{"compound": "NiHPO4·3H2O", "space_group": "P1, triclinic", "method": "r2SCAN+U+rVV10", "volume of the unit cell [Å³]": 124.6, "number of atoms in the cell": 16}